Calculated properties

BiInSnGeTe6 (P-3), temperature: 900, bands: hse06, carriers: electrons, doping: 19 by phonons at Γ and the response to a field (r2SCAN+rVV10) => zero-frequency dielectric constant ε(0) given to AMSET 24.6, effective polar optical phonon energy ħω_po 15 meV
galenobismutite (PbBi2S4) by phonons at Γ and the response to a field (r2SCAN+rVV10) => zero-frequency dielectric constant ε(0) given to AMSET 97.9, effective polar optical phonon energy ħω_po 27 meV
CuAuAs2Te2 (P21/c) by phonons at Γ and the response to a field (r2SCAN+rVV10) => zero-frequency dielectric constant ε(0) given to AMSET 31.3, effective polar optical phonon energy ħω_po 13 meV
Te2Se (C2), temperature: 900, bands: hse06, carriers: electrons, doping: 19 by phonons at Γ and the response to a field (r2SCAN+rVV10) => zero-frequency dielectric constant ε(0) given to AMSET 31.1, effective polar optical phonon energy ħω_po 15 meV